r²SCAN predicts that CoPt3 [#47] has a net magnetisation per formula unit of 3.15 μ_B.
PBE gives B2 NiMn a net magnetisation per formula unit of 4.40 μ_B.
r²SCAN gives Ni4Pt [Imma] a net magnetisation per formula unit of 3.46 μ_B.
r²SCAN predicts that AgIr2F11 [#140] has a net magnetisation per formula unit of 0.00 μ_B.
r²SCAN gives Mn7GaN2 [P4/mmm] (remark: the magnetic order is undecided) a net magnetisation per formula unit of 9.87 μ_B.
r²SCAN gives PbBi2TiO6 [#36] a net magnetisation per formula unit of 0.00 μ_B.
r2SCAN+U+rVV10 gives Cs2LiMnBr5 [Cmc21] a net magnetisation per formula unit of 0.00 μ_B.
r²SCAN gives Ba4CoO5 [#71] (remark: the magnetic order is undecided) a net magnetisation per formula unit of 1.55 μ_B.
r2SCAN+rVV10 predicts that LaMnO3 [R-3c] has a net magnetisation per formula unit of 4.0 μ_B.
r2SCAN+U+rVV10 gives Cu2TiO4 [P2/m] a net magnetisation per formula unit of 0.00 μ_B.
r2SCAN+rVV10 gives CsI2Br [#62] a net magnetisation per formula unit of 0.00 μ_B.
PBEsol predicts that SmFe2B2 [#70] (remark: 4f moments left out) has a net magnetisation per formula unit of 0.00 μ_B.